First-principles data

| Compound | Space group | Method | Result |
|---|---|---|---|
| orthorhombic CaCN2 | Pnnm, no. 58 | r²SCAN | unit-cell volume (8 atoms) 110.2 Å³ |
| triclinic BaBi6V4O20 (barium bismuth vanadium oxide) | P-1, no. 2 | HSE06 | unit-cell volume 489.5 Å³; number of formula units Z 1; volume per atom 15.79 Å³ |
| cubic Rb3KLi2Fe2F12 | Pn-3m, no. 224 | r²SCAN | unit-cell volume 540.0 Å³; number of formula units Z 2 |
| rhombohedral SbP | R3m, no. 160 | r2SCAN+rVV10 | unit-cell volume (hexagonal axes) 139.1 Å³; number of atoms in the cell 6 |
| Cd3ZnS3Se | Pm | PET-MAD-S 1.6 (machine-learned potential) | unit-cell volume 197.1 Å³; number of formula units Z 1 |
| tetragonal intermetallic PdNi2In | P4/mmm, no. 123 | r²SCAN | unit-cell volume 55.58 Å³; number of formula units Z 1; volume per atom 13.90 Å³ |
| rock-salt NaBr | Fm-3m | MACE-MPA-0 (machine-learned potential) | unit-cell volume 220.7 Å³; number of formula units Z 4 |
| cubic Sr3BiBr3 (strontium bismuth bromide) | Pm-3m, no. 221 | r²SCAN | unit-cell volume 271.8 Å³; number of formula units Z 1 |